Computed values

## KLaTi<sub>2</sub>O<sub>6</sub> in Cmcm
r²SCAN results
total magnetic moment: 0.00 μB/formula unit

## VMoO<sub>5</sub> in Amm2
LAK results
remark: another spin order may be lower
total magnetic moment: 0.85 μB/formula unit

## BaSr2AgCdS3F3 in P-4m2
r²SCAN results
total magnetic moment: 0.00 μB/formula unit

## Fe<sub>3</sub>Co<sub>2</sub>Ni<sub>2</sub> in Cm
GGA-PBE results
remark: another spin order may be lower
total magnetic moment: 12.37 μB/formula unit

## Ca<sub>2</sub>NH in Fd-3m
r²SCAN results
total magnetic moment: 0.00 μB/formula unit

## SnBi<sub>2</sub> in P-3m1
r²SCAN+rVV10 results
total magnetic moment: 0.00 μB/formula unit

## HfS<sub>3</sub> in P2<sub>1</sub>/m
r²SCAN results
total magnetic moment: 0.00 μB/formula unit

## KAcSn2O6 in I-42m
r²SCAN results
total magnetic moment: 0.00 μB/formula unit

## MnFe<sub>2</sub>Ni in R-3m
HSE results
remark: another spin order may be lower
total magnetic moment: 9.82 μB/formula unit

## Hf<sub>2</sub>Co<sub>7</sub> in Fmmm
r²SCAN results
total magnetic moment: 9.76 μB/formula unit

## Co<sub>5</sub>Pb in Cmmm
GGA-PBEsol results
remark: another spin order may be lower
total magnetic moment: 6.52 μB/formula unit

## HfFeAs in P-62m
MS1 results
remark: not the ground state
total magnetic moment: 1.43 μB/formula unit

## Nb3VGa2C2 in P3m1
r²SCAN results
total magnetic moment: 0.00 μB/formula unit

## Ca<sub>23</sub>ZnHf<sub>4</sub>O<sub>32</sub> in Amm2
r²SCAN0 results
total magnetic moment: 0.00 μB/formula unit

## Ti<sub>7</sub>TaAu<sub>8</sub> in P4mm
r²SCAN results
total magnetic moment: 0.00 μB/formula unit

## MgMnCl<sub>6</sub> in P312
HSE results
remark: another spin order may be lower
total magnetic moment: 3.00 μB/formula unit

## V3W2Os3 in Pmm2
r²SCAN results
total magnetic moment: 0.00 μB/formula unit

## Fe<sub>4</sub>Ir<sub>3</sub>Ni in I4/mmm
r²SCAN results
remark: not the ground state
total magnetic moment: 12.63 μB/formula unit

## Co<sub>3</sub>Ni<sub>4</sub>Ag in P2/m
revTPSS results
remark: another spin order may be lower
total magnetic moment: 7.96 μB/formula unit

## Co<sub>2</sub>Pd<sub>2</sub>Cu in I4mm
HSE results
remark: another spin order may be lower
total magnetic moment: 4.23 μB/formula unit

## Th<sub>3</sub>Pt<sub>4</sub> in R-3
r²SCAN results
total magnetic moment: 0.00 μB/formula unit

## RbLaEuF6 in P-62c
r²SCAN results
remark: the magnetic order is undecided
total magnetic moment: 7.00 μB/formula unit

## Y3Fe3Ga4Al4 in Immm
GGA-PBE results
total magnetic moment: 0.00 μB/formula unit

## Bi<sub>3</sub>NiO<sub>6</sub> in P6<sub>3</sub>/mcm
r²SCAN+U+rVV10 results
remark: the magnetic order is undecided
total magnetic moment: 2.46 μB/formula unit